DFT results

DFT-HSE06 predicts that Zn_i in a-Ta28.57O71.43 (remark: this method failed its lab check; a learned potential made the glass; the carrier often lies away from the defect) has a standard deviation of the (+2/+1) trap level above E_V among sites of 0.21 eV and a standard deviation of the (+1/0) trap level above E_V among sites of 0.40 eV. DFT-HSE06 predicts that Ta on Si's site in amorphous Si3N4 (remark: this method failed its lab check in oxides; a learned potential made the glass) has a standard deviation of the (+1/0) trap level above E_V among sites of 0.46 eV, a standard deviation of the (0/-1) trap level above E_V among sites of 0.42 eV and a standard deviation of the (+1/-1) trap level above E_V among sites of 0.35 eV. DFT-HSE06 predicts that Cu_i in a-In40O60 (remark: this method failed its lab check; a learned potential made the glass) has a standard deviation of the (+3/+2) trap level above E_V among sites of 0.08 eV. DFT-HSE06 gives Ru_Ge in a-Ge33.33O66.67 (remark: this method failed its lab check; a learned potential made the glass) a standard deviation of the (+2/+1) trap level above E_V among sites of 0.17 eV, a standard deviation of the (+1/0) trap level above E_V among sites of 0.17 eV and a standard deviation of the (0/-1) trap level above E_V among sites of 0.43 eV. DFT-HSE06 predicts that C on O's site in amorphous Hf2Si2O5N2 (remark: this method failed its lab check in oxides; a learned potential made the glass) has a standard deviation of the (0/-2) trap level above E_V among sites of 0.09 eV, a standard deviation of the (+2/-1) trap level above E_V among sites of 0.18 eV and a standard deviation of the (+1/-2) trap level above E_V among sites of 0.09 eV.